According to DFT (r2SCAN), Au2Al (space group No. 62) has a dν/dP of the highest-wavenumber mode of 3.7 cm-1/GPa, a Grüneisen constant of the highest-frequency vibration of 1.61, a minimum mode Grüneisen parameter γ_min (ω ≥ 50 cm-1) of 1.5 and a bulk modulus B of 136 GPa. According to DFT (r2SCAN), LaBiRu2O7 (space group No. 74) has a d ln μ/d ln V of the magnetic moment μ of 0.88 and a K of 190 GPa.